Computed values

With r2SCAN, we obtain for Y6Ga2N (space group Fm-3m) a unit cell volume of 862.2 Å³, a number of formula units Z of 4 and a volume per atom of 23.95 Å³.
With PBEsol, we obtain for orthorhombic Ca2Pd2Zn (space group #71) a cell volume V (Z = 2) of 206.9 Å³.
Calculations on tetragonal CdZn5Sb4 (space group #111) with PBEsol yield a conventional cell volume of 253.3 Å³ and a number of formula units Z of 1.
With rVV10, we obtain for HfZr2S6 (space group R-3) a unit cell volume (hexagonal axes, 27 atoms) of 619.7 Å³.
Calculations on LiNbO3-type LiTaO3 with PET-OMat-S+D3(BJ) (machine-learned potential) yield a conventional cell volume (hexagonal axes) of 316.4 Å³, a number of atoms in the cell of 30 and a volume per atom of 10.55 Å³.
Calculations on hexagonal LaIrZn (space group #187) with HSEsol yield a unit cell volume (3 atoms) of 64.01 Å³.
Calculations on Ag7CmV7MoO8F32 (space group P1) with r2SCAN yield a cell volume V of 733.6 Å³ and a number of atoms in the cell of 56.
With r2SCAN, we obtain for monoclinic Ta2MoGe2Si4 (space group #5) a unit cell volume (Z = 2) of 263.1 Å³.
With r2SCAN+U, we obtain for monoclinic CoCrF6 (space group #14) a unit-cell volume of 188.5 Å³, a number of atoms in the cell of 16 and a volume per atom of 11.78 Å³.
With r2SCAN+U, we obtain for trigonal Na2LiCoF6 (space group #162) a volume of the unit cell of 123.2 Å³ and a number of formula units Z of 1.
With rev-vdW-DF2, we obtain for trigonal AlB3P2As2 (space group #156) a conventional cell volume (Z = 1) of 117.5 Å³.
With HISS, we obtain for WIr2Cu (space group I4/mmm) a cell volume (8 atoms) of 109.8 Å³ and a volume per atom of 13.73 Å³.
With r2SCAN, we obtain for NaCrO(AsO4) (space group C2/c) a cell volume V of 362.6 Å³, a number of formula units Z of 4 and a volume per atom of 11.33 Å³.
With PET-OMat-S (machine-learned potential), we obtain for Ta2VSi6 (space group C222) a volume of the unit cell of 254.1 Å³ and a number of formula units Z of 2.
Calculations on Rb2SnSb2 (space group Ibam) with PBEsol yield a volume of the unit cell of 846.1 Å³ and a number of atoms in the cell of 20.
With PET-MAD-S 1.6 (machine-learned potential), we obtain for trigonal InGaSeTe (space group #156) a unit-cell volume (4 atoms) of 127.0 Å³ and a volume per atom of 31.75 Å³.
With PBEsol, we obtain for delafossite CuInO2 a cell volume (hexagonal axes, 12 atoms) of 164.2 Å³.
Calculations on cubic NdFeO3 (space group #221) with rigid-ion Morse (force field) (remark: not the ground state) yield a unit-cell volume (Z = 1) of 60.29 Å³.
With HSE06, we obtain for tetragonal MgZnGeO4 (space group #91) a unit cell volume (Z = 4) of 287.3 Å³.
With PBEsol, we obtain for MgLa2 (space group Cmcm) a unit cell volume of 378.9 Å³ and a number of atoms in the cell of 12.
With PBEsol, we obtain for β-HGaO2 (space group Pmn21) a unit-cell volume of 62.67 Å³ and a number of formula units Z of 2.
With LDA, we obtain for orthorhombic K3Hg2Bi3 (space group #63) a conventional cell volume (32 atoms) of 1028 Å³.
Calculations on A15 Mo3Si (space group Pm-3n) with LDA yield a unit cell volume of 112.6 Å³ and a number of atoms in the cell of 8.
Calculations on orthorhombic Sc6Ge7Br (space group #63) with r2SCAN+rVV10 yield a cell volume V (56 atoms) of 1076 Å³.